Q: What does DFT-PBEsol give for orthorhombic Mg2O4Pd in No. 65?
A: The cell volume (Z = 2) is 152.6 Å³.

Task: estimate the DFT-r2SCAN result for orthorhombic Co4Nb2NiW in No. 47.
Answer: volume of the conventional unit cell 100.7 Å³ and number of formula units Z 1

Task: estimate the DFT-r2SCAN result for trigonal Mo5N8V2 in No. 157.
Answer: cell volume 891.0 Å³ and number of formula units Z 6

Task: estimate the DFT-PBE result for hexagonal GeNi2Pd2Si in No. 174.
Answer: conventional cell volume 239.0 Å³ and number of formula units Z 3

Q: What does DFT-PBEsol give for tuite (Ca3O8P2)?
A: The unit cell volume (hexagonal axes, Z = 3) is 441.3 Å³ and the volume per atom is 11.31 Å³.

Task: estimate the PET-OMat-S+D3(BJ) (machine-learned potential) result for orthorhombic Cd2In2S8Zn3 in No. 22.
Answer: cell volume V 1369 Å³, number of formula units Z 4 and volume per atom 22.82 Å³

Task: estimate the DFT-PBEsol result for Ca2Mg2AgAu3Zn2 in C2.
Answer: volume of the unit cell 408.8 Å³, number of formula units Z 2 and volume per atom 20.44 Å³

Q: What does DFT-r2SCAN give for tetragonal Ge3NiPt4Y2 in No. 115?
A: The cell volume is 178.9 Å³ and the number of atoms in the cell is 10.